When LiHCl2 (Pmn21) is calculated with time-dependent LDA, the main peak position of the TDDFT energy-loss function is 20.5 eV.